Computed values

- CsSiBr3 in R3m: G0W0 with spin-orbit coupling calculated band gap 2.15 eV
- scheelite-type BaO4W in I41/a: DFT-PBEsol volume 16.4 Å³ per atom